Computed values

LaYO₂CN₂ [P3m1] was studied in r²SCAN, where its isochoric specific heat at 298 K equals 0.433 J/(g K).